## Ga5Sc5Zn2 (space group Immm)
DFT-r2SCAN results
energy above hull: 58 meV/atom
cohesive energy: 3.70 eV/atom
states at Fermi level: 0.39 per eV per atom
unenhanced Sommerfeld coefficient: 11.2 mJ/(mol K²)
density: 5.31 g/cm³

## Ag2Pd3Y2 (space group C2/m)
DFT-r2SCAN results
energy above hull: 59 meV/atom
cohesive energy: 4.38 eV/atom
states at Fermi level: 0.47 per eV per atom
unenhanced Sommerfeld coefficient: 7.84 mJ/(mol K²)
density: 8.60 g/cm³

## BaCaN4 (space group C2)
DFT-r2SCAN results
energy above hull: 48 meV/atom
cohesive energy: 4.50 eV/atom
states at Fermi level: 0.31 per eV per atom
unenhanced Sommerfeld coefficient: 4.38 mJ/(mol K²)
density: 4.13 g/cm³

## Sr4PaNp3N8 (space group R-3m)
DFT-r2SCAN results
energy above hull: 5 meV/atom
cohesive energy: 5.50 eV/atom
states at Fermi level: 0.24 per eV per atom
unenhanced Sommerfeld coefficient: 9.1 mJ/(mol K²)
density: 8.70 g/cm³
formation energy with spin-orbit coupling: -1.447 eV/atom

## MgZrAgZn (space group F-43m)
DFT-r2SCAN results
energy above hull: 77 meV/atom
cohesive energy: 3.13 eV/atom
states at Fermi level: 0.41 per eV per atom
unenhanced Sommerfeld coefficient: 3.84 mJ/(mol K²)
density: 6.57 g/cm³

## CrPt2Se6 (space group C2/m)
r2SCAN+rVV10 results
energy above hull: 39 meV/atom
cohesive energy: 4.07 eV/atom
states at Fermi level: 0.40 per eV per atom
unenhanced Sommerfeld coefficient: 8.46 mJ/(mol K²)
density: 7.79 g/cm³
formation energy with spin-orbit coupling: -0.488 eV/atom

## Na2RhSr6 (space group Fm-3m)
DFT-r2SCAN results
energy above hull: 10 meV/atom
cohesive energy: 2.15 eV/atom
states at Fermi level: 0.62 per eV per atom
unenhanced Sommerfeld coefficient: 13.23 mJ/(mol K²)
density: 2.63 g/cm³

## Co5TeY12 (space group Immm)
DFT-r2SCAN results
energy above hull: 14 meV/atom
cohesive energy: 4.42 eV/atom
states at Fermi level: 0.53 per eV per atom
unenhanced Sommerfeld coefficient: 22.7 mJ/(mol K²)
density: 5.48 g/cm³
formation energy with spin-orbit coupling: -0.233 eV/atom

## InPaPt6 (space group P4/mmm)
DFT-r2SCAN results
energy above hull: 0.0 meV/atom
cohesive energy: 6.17 eV/atom
states at Fermi level: 0.05 per eV per atom
unenhanced Sommerfeld coefficient: 0.96 mJ/(mol K²)
density: 18.45 g/cm³
formation energy with spin-orbit coupling: -0.795 eV/atom

## Al2MgPdPt2Zr3 (space group Amm2)
DFT-r2SCAN results
energy above hull: 9 meV/atom
cohesive energy: 5.53 eV/atom
states at Fermi level: 0.53 per eV per atom
unenhanced Sommerfeld coefficient: 11.16 mJ/(mol K²)
density: 8.64 g/cm³
formation energy with spin-orbit coupling: -0.929 eV/atom

## Ag2Ca3 (space group Immm)
DFT-r2SCAN results
energy above hull: 46 meV/atom
cohesive energy: 2.62 eV/atom
states at Fermi level: 0.70 per eV per atom
unenhanced Sommerfeld coefficient: 8.30 mJ/(mol K²)
density: 3.82 g/cm³

## MnNa3Sb2Se6 (space group C2/m)
DFT-r2SCAN results
energy above hull: 35 meV/atom
cohesive energy: 3.03 eV/atom
states at Fermi level: 0.48 per eV per atom
unenhanced Sommerfeld coefficient: 13.6 mJ/(mol K²)
density: 4.78 g/cm³
formation energy with spin-orbit coupling: -0.801 eV/atom

## La4Pd3Rh (space group Pmm2)
DFT-r2SCAN results
energy above hull: 3 meV/atom
cohesive energy: 5.02 eV/atom
states at Fermi level: 0.64 per eV per atom
unenhanced Sommerfeld coefficient: 12.08 mJ/(mol K²)
density: 8.09 g/cm³

## Al3TaTi4 (space group P4/mmm)
DFT-r2SCAN results
energy above hull: 34 meV/atom
cohesive energy: 5.02 eV/atom
states at Fermi level: 0.67 per eV per atom
unenhanced Sommerfeld coefficient: 12.56 mJ/(mol K²)
density: 5.73 g/cm³
formation energy with spin-orbit coupling: -0.337 eV/atom

## Co4Rh3 (space group I4/mmm)
DFT-r2SCAN results
energy above hull: 66 meV/atom
cohesive energy: 4.99 eV/atom
states at Fermi level: 0.92 per eV per atom
unenhanced Sommerfeld coefficient: 15.19 mJ/(mol K²)
density: 10.46 g/cm³

## CaGaPt (space group P-62m)
DFT-r2SCAN results
energy above hull: 57 meV/atom
cohesive energy: 4.47 eV/atom
states at Fermi level: 0.43 per eV per atom
unenhanced Sommerfeld coefficient: 3.03 mJ/(mol K²)
density: 8.57 g/cm³
formation energy with spin-orbit coupling: -0.903 eV/atom

## CaCu3Cr4O12 (space group Im-3)
r2SCAN+U results
energy above hull: 20 meV/atom
states at Fermi level: 0.55 per eV per atom
unenhanced Sommerfeld coefficient: 26.0 mJ/(mol K²)
density: 5.52 g/cm³

## N2Y3 (space group R-3m)
r2SCAN+rVV10 results
energy above hull: 32 meV/atom
cohesive energy: 6.12 eV/atom
states at Fermi level: 0.39 per eV per atom
unenhanced Sommerfeld coefficient: 4.60 mJ/(mol K²)
density: 5.34 g/cm³

## Hf6Sn2P (space group P-62m)
DFT-r2SCAN results
energy above hull: 0.0 meV/atom
cohesive energy: 6.00 eV/atom
states at Fermi level: 0.34 per eV per atom
unenhanced Sommerfeld coefficient: 7.29 mJ/(mol K²)
density: 12.05 g/cm³
formation energy with spin-orbit coupling: -0.660 eV/atom

## PdAg2Au4 (space group Cmmm)
DFT-r2SCAN results
energy above hull: 68 meV/atom
cohesive energy: 3.39 eV/atom
states at Fermi level: 0.32 per eV per atom
unenhanced Sommerfeld coefficient: 5.32 mJ/(mol K²)
density: 15.19 g/cm³
formation energy with spin-orbit coupling: -0.032 eV/atom

## Cu19Ge16 (space group P1)
DFT-r2SCAN results
energy above hull: 112 meV/atom
cohesive energy: 3.78 eV/atom
states at Fermi level: 0.35 per eV per atom
unenhanced Sommerfeld coefficient: 29.4 mJ/(mol K²)
density: 7.59 g/cm³

## ZnInP (space group R-3m)
DFT-r2SCAN results
energy above hull: 105 meV/atom
cohesive energy: 2.57 eV/atom
states at Fermi level: 0.19 per eV per atom
unenhanced Sommerfeld coefficient: 1.32 mJ/(mol K²)
density: 5.58 g/cm³

## Pt2Si2Tb (space group I4/mmm)
DFT-r2SCAN results
remark: 4f levels left out
energy above hull: 74 meV/atom
states at Fermi level: 0.52 per eV per atom
unenhanced Sommerfeld coefficient: 6.15 mJ/(mol K²)
density: 11.75 g/cm³
formation energy with spin-orbit coupling: -1.080 eV/atom

## AuRh2Ti3 (space group P4/mmm)
DFT-r2SCAN results
energy above hull: 32 meV/atom
cohesive energy: 5.40 eV/atom
states at Fermi level: 0.77 per eV per atom
unenhanced Sommerfeld coefficient: 10.86 mJ/(mol K²)
density: 9.74 g/cm³
formation energy with spin-orbit coupling: -0.681 eV/atom

## Au5CuZn4 (space group P4/mmm)
DFT-r2SCAN results
energy above hull: 9 meV/atom
cohesive energy: 2.88 eV/atom
states at Fermi level: 0.25 per eV per atom
unenhanced Sommerfeld coefficient: 5.9 mJ/(mol K²)
density: 14.15 g/cm³
formation energy with spin-orbit coupling: -0.199 eV/atom

## CoGe2Ho (space group Cmcm)
DFT-r2SCAN results
energy above hull: 15 meV/atom
states at Fermi level: 0.41 per eV per atom
unenhanced Sommerfeld coefficient: 3.88 mJ/(mol K²)
density: 8.88 g/cm³

## Ag2NiPt5 (space group I4/mmm)
DFT-r2SCAN results
energy above hull: 57 meV/atom
cohesive energy: 4.88 eV/atom
states at Fermi level: 0.81 per eV per atom
unenhanced Sommerfeld coefficient: 15.36 mJ/(mol K²)
density: 17.01 g/cm³
formation energy with spin-orbit coupling: -0.022 eV/atom

## HfZrTi2N4 (space group P2/m)
DFT-r2SCAN results
energy above hull: 68 meV/atom
cohesive energy: 6.96 eV/atom
states at Fermi level: 0.39 per eV per atom
unenhanced Sommerfeld coefficient: 7.44 mJ/(mol K²)
density: 8.18 g/cm³
formation energy with spin-orbit coupling: -1.887 eV/atom

## Y2Ag (space group Cmcm)
DFT-r2SCAN results
energy above hull: 38 meV/atom
cohesive energy: 3.89 eV/atom
states at Fermi level: 0.90 per eV per atom
unenhanced Sommerfeld coefficient: 6.39 mJ/(mol K²)
density: 5.90 g/cm³

## IrLaZn (space group Pnma)
DFT-r2SCAN results
energy above hull: 8 meV/atom
cohesive energy: 4.85 eV/atom
states at Fermi level: 0.46 per eV per atom
unenhanced Sommerfeld coefficient: 3.27 mJ/(mol K²)
density: 10.61 g/cm³
formation energy with spin-orbit coupling: -0.650 eV/atom

## ScTiZn2 (space group P4/mmm)
DFT-r2SCAN results
energy above hull: 29 meV/atom
cohesive energy: 3.22 eV/atom
states at Fermi level: 0.46 per eV per atom
unenhanced Sommerfeld coefficient: 4.40 mJ/(mol K²)
density: 5.50 g/cm³

## Ag4Pd3Sr2 (space group Fmmm)
DFT-r2SCAN results
energy above hull: 26 meV/atom
cohesive energy: 3.42 eV/atom
states at Fermi level: 0.30 per eV per atom
unenhanced Sommerfeld coefficient: 6.30 mJ/(mol K²)
density: 8.38 g/cm³